Simulation summary

Crystal, Space group, Theory, Reflectance (450 nm) [%], Reflectance (550 nm) [%], Reflectance (633 nm) [%], Reflectance (650 nm) [%]
Sc6P3TeS2, C2/m, r²SCAN, 32, 28, 26, 26
Hf2NbCo2, Immm, r²SCAN, 57, 62, 62, 62